Computed values

InGaAl2N4 (Cm) | PET-OMat-S (machine-learned potential) | conventional cell volume: 195.0 Å³ | number of formula units Z: 2 | volume per atom: 12.19 Å³
MnNiSn (F-43m) | DFT-PBEsol | conventional cell volume (Z = 4): 193.9 Å³
RhCu (I41/amd) | DFT (r2SCAN) | conventional cell volume: 101.9 Å³ | number of atoms in the cell: 8 | volume per atom: 12.73 Å³
HfZrC2 (R-3m) | DFT (r2SCAN) | conventional cell volume (hexagonal axes): 153.4 Å³ | number of formula units Z: 3
Cd5ZnSe6 (R3) | TPSS | conventional cell volume (hexagonal axes, Z = 3): 1025 Å³ | volume per atom: 28.48 Å³
Zn3HgS4 (P-43m) | Stillinger-Weber (force field) | conventional cell volume: 169.3 Å³ | number of formula units Z: 1
Ir3Ni5 (Cmmm) | DFT (r2SCAN) | conventional cell volume: 191.8 Å³ | number of formula units Z: 2
HfNb2TiC4 (C2/m) | DFT (r2SCAN) | conventional cell volume (16 atoms): 180.5 Å³ | volume per atom: 11.28 Å³